First-principles data

Mn$_2$FeSn [P4/mmm, #123] / MACE-MPA-0 (machine-learned potential) / unit cell volume 58.02 Å³ / number of atoms in the cell 4
V$_2$O$_5$ (vanadium pentoxide) [C2, #5] / r2SCAN+rVV10 / unit cell volume (70 atoms) 803.6 Å³
Mo$_3$Si$_2$ [P4/mbm, #127] / PET-OMat-S (machine-learned potential) / unit cell volume (Z = 2) 144.5 Å³ / volume per atom 14.45 Å³
Zr$_3$Mo$_2$ [R$\bar{3}$m, #166] / r2SCAN meta-GGA / unit cell volume (hexagonal axes) 295.4 Å³ / number of formula units Z 3
Pt$_2$NiSi$_3$ [R3m, #160] / HSE06 hybrid DFT / unit cell volume (hexagonal axes) 273.8 Å³ / number of atoms in the cell 18
CdI2-type ytterbium(II) iodide / MACE-MPA-0+D3(BJ) (machine-learned potential) / unit cell volume 117.9 Å³ / number of atoms in the cell 3
r-boron nitride / DFT-LDA / unit cell volume (hexagonal axes) 51.90 Å³ / number of formula units Z 3
YCu2Si2 [P4/nmm] / r2SCAN meta-GGA / unit cell volume 156.0 Å³ / number of atoms in the cell 10
Ba$_2$HfTiS$_6$ [P3m1, #156] / r2SCAN+rVV10 / unit cell volume 239.3 Å³ / number of formula units Z 1
C$_2$H$_6$Zn [P2$_1$/c, #14] / PET-OMAD-S+D3(BJ) (machine-learned potential) / unit cell volume (36 atoms) 310.5 Å³
SrPd$_2$Al [R$\bar{3}$m, #166] / r2SCAN meta-GGA / unit cell volume (hexagonal axes, 12 atoms) 265.3 Å³
Ga$_2$AlIn$_2$N$_5$ [R3m, #160] / TM / unit cell volume (hexagonal axes, 30 atoms) 385.9 Å³